Calculated properties

According to DFT (r2SCAN), Ti4HfC5 (C2/m, #12) has a shortest interatomic contact of 2.130 Å.